Crystal, Space group, Functional, Unit cell volume [Å³], Number of atoms in the cell
KRh8Sb5, P4/mmm, DFT-r2SCAN, 282.2, 14